First-principles data

Mn3Pt [I4/mmm, no. 139]
functional: DFT (r2SCAN)
conventional cell volume (8 atoms): 116.9 Å³

CsLiB2C14 [Amm2, no. 38]
functional: DFT-PBEsol
conventional cell volume: 430.6 Å³
number of formula units Z: 2

CsLi2CuS2 [P-6m2, no. 187]
functional: DFT-PBEsol
conventional cell volume (6 atoms): 132.2 Å³

In3Al3N4As2 [P3m1]
functional: DFT (LDA)
conventional cell volume: 195.9 Å³
number of atoms in the cell: 12

KNaLuF5 [C2/m, no. 12]
functional: r²SCAN+rVV10
conventional cell volume (Z = 4): 473.6 Å³

rocksalt RbI [Fm-3m, no. 225]
functional: r²SCAN+rVV10
conventional cell volume: 389.4 Å³
number of formula units Z: 4

La2CuMg [P4/mmm, no. 123]
functional: DFT-PBE
conventional cell volume: 110.9 Å³
number of atoms in the cell: 4
volume per atom: 27.72 Å³

Pt2Ni2GeSi3 [Pm, no. 6]
functional: DFT-PBE
conventional cell volume: 113.4 Å³
number of formula units Z: 1